Computed values

orthorhombic La2Cu4Al5 (Fmmm, #69) by DFT (r2SCAN) -> Cu quadrupolar coupling constant CQ (absolute value) 12.0 MHz, max. NQR freq. (Cu) 6.63 MHz
triclinic Rh3IrCu (P-1, #2) by DFT (r2SCAN) -> rhodium 4d occupation number per atom 8.2, Rh 4d-band center vs. EF (occupied states) -2.99 eV, iridium 5d occupation number per atom 7.8, Ir 5d-band center vs. EF (occupied states) -3.69 eV, copper 3d occupation number per atom 9.7, Cu 3d-band center vs. EF (occupied states) -2.74 eV
InHf5S8 (C2/m) by DFT (r2SCAN) -> average imaginary part of the interband relative permittivity (800–2500 nm) 18
Ti2Fe4Al3 (R-3m), double counting: fixed, bands: r2scan, kelvin: 600 by r2SCAN+DMFT at 600 K with a fixed double counting -> magnetic-ion PDOS normalized to the total DOS at the poorer DMFT gap edge (0 when the gap is absent or determined by a wide band) 0.00 %, DMFT average long-lived local moment per Fe atom 0.29 μ_B